Calculated properties

At the r2SCAN level, TaCo2B2 in I4/mmm shows an energy above hull of 4 meV/atom, a cohesive energy of 6.46 eV/atom, a states at Fermi level of 0.49 per eV per atom, an unenhanced Sommerfeld coefficient of 5.75 mJ/(mol K²), a density of 11.23 g/cm³ and a formation energy with spin-orbit coupling of -0.499 eV/atom.

According to r2SCAN, N2 Zr3 in Immm has an energy above hull of 9 meV/atom, a cohesive energy of 6.93 eV/atom, a states at Fermi level of 0.39 per eV per atom, an unenhanced Sommerfeld coefficient of 4.60 mJ/(mol K²) and a density of 6.84 g/cm³.

At the r2SCAN+U level, SrMn4Cm3O12 in Pm shows an energy above hull of 3 meV/atom, a states at Fermi level of 0.10 per eV per atom, an unenhanced Sommerfeld coefficient of 0.28 ×10⁻⁴ k_B/K per atom, a density of 8.89 g/cm³, a net moment of 6 μB per formula unit and a formation energy with spin-orbit coupling of -2.794 eV/atom.

According to r2SCAN, YSc4Mg5 in P4/mmm has an energy above hull of 7 meV/atom, a cohesive energy of 2.93 eV/atom, a states at Fermi level of 0.90 per eV per atom, an unenhanced Sommerfeld coefficient of 21.3 mJ/(mol K²) and a density of 2.68 g/cm³.

At the r2SCAN level, Al1 Ba1 Ge3 in Fmm2 shows an energy above hull of 103 meV/atom, a cohesive energy of 3.79 eV/atom, a states at Fermi level of 0.31 per eV per atom, an unenhanced Sommerfeld coefficient of 3.60 mJ/(mol K²) and a density of 5.45 g/cm³.

At the r2SCAN level, LaTiRh in P4/nmm shows an energy above hull of 57 meV/atom, a cohesive energy of 5.27 eV/atom, a states at Fermi level of 1.10 per eV per atom, an unenhanced Sommerfeld coefficient of 7.74 mJ/(mol K²) and a density of 7.24 g/cm³.

According to r2SCAN, LaMgAu4Ga2 in R-3m has an energy above hull of 83 meV/atom, a cohesive energy of 3.70 eV/atom, a states at Fermi level of 0.36 per eV per atom, an unenhanced Sommerfeld coefficient of 6.88 mJ/(mol K²), a density of 11.43 g/cm³ and a formation energy with spin-orbit coupling of -0.579 eV/atom.

At the r2SCAN level, Ga2 Pd5 Y1 in Immm shows an energy above hull of 95 meV/atom, a cohesive energy of 4.49 eV/atom, a states at Fermi level of 0.42 per eV per atom, an unenhanced Sommerfeld coefficient of 8.00 mJ/(mol K²) and a density of 9.27 g/cm³.